| compound | space group | case | method | density of states within about 0.2 eV of the Fermi level [states/eV per atom] | spin polarisation near the Fermi level [%] | largest spin moment on one atom [μB] |
|---|---|---|---|---|---|---|
| Ni2Fe | P2/m | +5.4% [010]/[001] shear strain | optPBE-vdW | 0.916 | -62.32 | 2.571 |